Computed values

Calculations on antiperovskite Fe3PdN (transition: Curie) with PBE linear response, Monte Carlo yield a TC from linear-response Jij of 693 K.